DFT results

GGA-PBE gives TiCoGa (space group Pnma) a conventional cell volume (12 atoms) of 167.6 Å³.
r²SCAN+SOC gives TaV2Mo5 (space group I4/mmm) a conventional cell volume of 243.8 Å³ and a number of atoms in the cell of 16.